Simulation summary

Sn₄Se₄I [I4/m] was studied in r2SCAN+rVV10, where its contrast of the reflectance between polarisations at 633 nm equals 11 points.